{"compound": "Zr₄IrCu", "space_group": "Cmmm", "method": "r2SCAN meta-GGA", "modulus of rigidity [GPa]": 55.9, "Young's modulus [GPa]": 148, "Poisson's ratio σ": 0.32, "ρ_calc [g cm⁻³]": 8.89, "incompressibility K [GPa]": 137, "universal elastic anisotropy (AU)": 0.32}
{"compound": "CsBiO₂", "space_group": "C2/c", "method": "r2SCAN meta-GGA", "modulus of rigidity [GPa]": 12.1, "Young's modulus [GPa]": 31.0, "Poisson's ratio σ": 0.28, "ρ_calc [g cm⁻³]": 6.32, "incompressibility K [GPa]": 19.1, "universal elastic anisotropy (AU)": 3.2}
{"compound": "V5Mn4Fe", "space_group": "P4/mmm", "method": "r2SCAN meta-GGA", "modulus of rigidity [GPa]": 83.1, "Young's modulus [GPa]": 194, "Poisson's ratio σ": 0.16, "ρ_calc [g cm⁻³]": 6.64, "incompressibility K [GPa]": 96.3, "universal elastic anisotropy (AU)": 0.01}
{"compound": "NaNi(SO₄)F·2H₂O", "space_group": "P2₁/m", "method": "r2SCAN+U", "modulus of rigidity [GPa]": 24.9, "Young's modulus [GPa]": 64.1, "Poisson's ratio σ": 0.29, "ρ_calc [g cm⁻³]": 2.90, "incompressibility K [GPa]": 47.9, "universal elastic anisotropy (AU)": 0.72}